Calculated properties

Within revPBE+D3, cubic tantalum nitride is found to have a formation energy of -0.95 eV per atom. Experimentally, TaN (phase not stated) has a formation enthalpy of -250.8 kJ/mol, or -1.2998 eV/atom (298.15 K).
HfFe2Al10 (Cmcm) was studied in r²SCAN, where its formation energy equals -0.24 eV per atom.
TeF6 (Pnma) was studied in r2SCAN+rVV10, where its formation energy equals -2.22 eV per atom.
thallium selenoiodide (Tl6SeI4) (P4/mnc) was studied in HSE06, corrected for spin-orbit coupling, where its formation energy equals -0.58 eV per atom. Experimentally, it has a formation enthalpy of -609.7 kJ/mol (298 K, EMF).
Mn2Fe4SnSi (P4/mmm) (superlattice with a 1 + 1 repeat) was studied in PET-OMat-S (machine-learned potential), where its formation energy equals -0.12 eV per atom.
Within r²SCAN, Ni6Sb (R-3m) is found to have a formation energy of 0.04 eV per atom.
Within PET-OMAD-S (machine-learned potential), IrB2 (Pmmn) is found to have a formation energy of -0.15 eV per atom.
Within r²SCAN, germanium nitride (Ge3N4) (I-42m) is found to have a formation energy of -0.03 eV per atom. Experimentally, Ge3N4 (phase not stated) has a formation enthalpy of -15.1 kcal/mol (298 K).
Within r²SCAN, La3ScAu2 (Ibam) is found to have a formation energy of -0.61 eV per atom.
AlGeO3 (R-3) was studied in r²SCAN, where its formation energy equals -2.03 eV per atom.
Within r²SCAN, Ti5Zn2 (C2/m) is found to have a formation energy of -0.09 eV per atom.
Within LDA, Ir6Zn3ZrAl2 (Immm) (remark: doubtful: it includes the strain energy of another functional's geometry) is found to have a formation energy of -0.63 eV per atom.
Within r²SCAN, Cs6Bi4O9 (P-1) is found to have a formation energy of -1.46 eV per atom.
Y2MoO5 (Pnma) was studied in r²SCAN, where its formation energy equals -3.16 eV per atom.
Within r²SCAN, MgCd2Sn2Se5 (R-3m) (R-3m ordering, 20% unlike pairs) is found to have a formation energy of -0.70 eV per atom.
Within r²SCAN, Cd2Si2SbP3 (C2) is found to have a formation energy of -0.18 eV per atom.
La2Cu2Ge3 (Cmcm) was studied in r²SCAN, where its formation energy equals -0.68 eV per atom.
Within r2SCAN+rVV10, C16H20N2OS (P-1) is found to have a formation energy of -0.13 eV per atom.
Cd2AuGaTe4 (I-42m) was studied in r²SCAN, where its formation energy equals -0.41 eV per atom.
SrIn6Sn2 (P4/mmm) was studied in r²SCAN, where its formation energy equals -0.15 eV per atom.
Within r²SCAN, Mg3PdBi (P21/m) is found to have a formation energy of -0.37 eV per atom.
HfSnBi (P4/nmm) was studied in r2SCAN+rVV10, where its formation energy equals -0.27 eV per atom.
RbSr2AsI2 (Pmmn) was studied in r²SCAN, where its formation energy equals -1.65 eV per atom.
La2MgZnSe5 (Cmc21) was studied in r²SCAN, where its formation energy equals -1.80 eV per atom.
Within r²SCAN, Li8Ta2O9 (P-1) is found to have a formation energy of -2.62 eV per atom.
Within PBEsol, Mg2Zr2CoPdIn2 (P-4m2) is found to have a formation energy of -0.27 eV per atom.
MnAlGeO5 (Pnnm) was studied in r2SCAN+U, where its formation energy equals -2.42 eV per atom.
Within r2SCAN+rVV10, C20H20O6 (P-1) is found to have a formation energy of -0.27 eV per atom.
Cd4HgS4Se (Cm) was studied in PBEsol, where its formation energy equals -0.54 eV per atom.
Al2SiS (I-42d) was studied in WC (remark: doubtful: it includes the strain energy of another functional's geometry), where its formation energy equals -0.36 eV per atom.
MgBeAl2O4F2 (Pnma) was studied in r²SCAN, where its formation energy equals -3.37 eV per atom.
Te2Br (Cm) was studied in r2SCAN+rVV10, where its formation energy equals -0.17 eV per atom. In experiments on Te2Br (phase not stated), the formation enthalpy is -48.22 kJ/mol (298.15 K, e.m.f.).